Task: estimate the r2SCAN meta-GGA result for Cu2ZnSiTeSe3 [Cm].
Answer: stiffness matrix element C46 -0.8 GPa

Q: What does r2SCAN+rVV10 give for C16H14O2 [P2_1]?
A: The stiffness matrix element C44 is 5.2 GPa, the stiffness matrix element C55 is 9.3 GPa, the stiffness matrix element C66 is 6.3 GPa, the stiffness matrix element C15 is -1.7 GPa, the stiffness matrix element C25 is -0.6 GPa and the stiffness matrix element C35 is -6.1 GPa.

Q: What does r2SCAN meta-GGA give for Fe5Si3 [I4/mcm]?
A: The stiffness matrix element C11 is 374 GPa, the stiffness matrix element C12 is 133 GPa, the stiffness matrix element C13 is 80.5 GPa, the stiffness matrix element C33 is 358 GPa, the stiffness matrix element C44 is 79.6 GPa and the stiffness matrix element C66 is 132 GPa.

Task: estimate the r2SCAN+rVV10 result for La6As5 [C2/m].
Answer: stiffness matrix element C44 46.2 GPa, stiffness matrix element C55 47.1 GPa, stiffness matrix element C66 34.2 GPa, stiffness matrix element C15 -16.9 GPa, stiffness matrix element C25 16.1 GPa and stiffness matrix element C35 0.1 GPa

Q: What does r2SCAN+rVV10 give for C6H7K2NO9S [P-1]?
A: The stiffness matrix element C11 is 32.1 GPa, the stiffness matrix element C12 is 12.8 GPa, the stiffness matrix element C13 is 12.1 GPa, the stiffness matrix element C22 is 38.6 GPa, the stiffness matrix element C23 is 21.4 GPa and the stiffness matrix element C33 is 56.2 GPa.

Task: estimate the r2SCAN meta-GGA result for Ba3HfTa4O15 [Pc].
Answer: stiffness matrix element C11 291 GPa, stiffness matrix element C12 103 GPa, stiffness matrix element C13 105 GPa, stiffness matrix element C22 316 GPa, stiffness matrix element C23 88.4 GPa and stiffness matrix element C33 272 GPa

Task: estimate the r2SCAN+U result for MnVO(PO4) [P-1].
Answer: stiffness matrix element C44 48.6 GPa, stiffness matrix element C55 53.2 GPa, stiffness matrix element C66 53.7 GPa, stiffness matrix element C14 9.2 GPa, stiffness matrix element C15 -3.7 GPa and stiffness matrix element C16 27.6 GPa

Task: estimate the r2SCAN meta-GGA result for YAgZn3 [Cmcm].
Answer: stiffness matrix element C44 40.7 GPa, stiffness matrix element C55 3.9 GPa and stiffness matrix element C66 10.6 GPa